intermetallic Ag7Zn (space group Fm-3m)
functional: DFT (r2SCAN)
shear elastic modulus: 27.2 GPa
elastic modulus: 74.9 GPa
Poisson's ratio σ: 0.38
calculated density: 10.1 g/cc
bulk modulus B: 104 GPa
Ranganathan–Ostoja-Starzewski anisotropy index: 2.0

CuPd3O4 (copper palladium oxide) (space group Fmmm)
functional: r2SCAN+U
calculated density: 7.68 g/cc
density of states at the Fermi level: 0.139 per eV per atom

GaAs, Ru migration by the interstitial mechanism, zinc-blende, charge +2
functional: RPA+ on r2SCAN's orbitals
remark: At the highest saddle the closed shell isn't the lowest electronic state; If the spin changes on the way, to 2 unpaired electrons, the barrier in r2SCAN in the smaller cell could be as low as 1.29 eV; If the spin changes on the way, to 4 unpaired electrons, the barrier in r2SCAN in the smaller cell could be as low as 1.36 eV; r2SCAN's gap at that k-point is only 0.20 eV in one structure, and the RPA is unsure at small gaps
3D migration barrier: 1.56 eV

Er2Co(SO4)2(TeO3)2 (space group P-1)
functional: r2SCAN+U
number of 5d electrons per erbium atom in filled states: 1.1
centre of gravity of the occupied Er 5d states with respect to the top of the valence band: -4.17 eV
number of 3d electrons per cobalt atom in filled states: 7.2
centre of gravity of the occupied Co 3d states with respect to the top of the valence band: -2.26 eV
number of 5s electrons per tellurium atom in filled states: 1.3
centre of gravity of the occupied Te 5s states with respect to the top of the valence band: -8.32 eV